Computed values

| crystal | space group | theory | result |
|---|---|---|---|
| BaYOsO6 | P312 | r2SCAN | energy above the convex hull 89 meV per atom; energy of cohesion 5.80 eV per atom; ρ 5.71 g cm⁻³; formation enthalpy with spin-orbit coupling -2.320 eV per atom |
| PdSiSe | Pca2₁ | r2SCAN | energy above the convex hull 137 meV per atom; energy of cohesion 4.23 eV per atom; ρ 6.61 g cm⁻³ |